DFT results

Crystal  Symmetry  System  Method  Result
GaAl(BO3)2  R-3  (10-11) surface, ending in half a plane of Ga over O  r2SCAN  position of filled surface states above the valence band edge 1.41 eV; surface LUMO depth below the bulk conduction band minimum 0.50 eV; scalar surface stress ½ Tr f (positive if tensile) 2.3 N/m
SrCa2SbN  P4/mmm  -  r2SCAN  bulk modulus B0 58 GPa
Ti5Co4Al  P4/mmm  -2% (110) biaxial strain  PBEsol+DMFT  calculated electronic band gap 0.00 eV
CsK2InBr4  I4/mmm  under 1 GPa pressure  HSE06  calculated electronic band gap 3.22 eV